Calculated properties

* monoclinic Co2Ga3Sc2 (C2/m): r2SCAN maximum sphere-projected spin moment 0.50 μB
* hexagonal K3Mo2Cl9 (potassium nonachlorodimolybdate(III)) (P63/m): r2SCAN+U+rVV10 maximum sphere-projected spin moment 2.04 μB, ΔE (lowest non-altermagnetic order minus lowest altermagnetic order) -1.6 meV per magnetic atom
* rhombohedral Al2Co7La3 (R-3m): r2SCAN maximum sphere-projected spin moment 1.77 μB
* tetragonal Mn2Pd9W (P4/mmm): r2SCAN maximum sphere-projected spin moment 4.22 μB